When TiCrRhZn (F-43m) is calculated with r²SCAN, the bulk modulus is 165 GPa.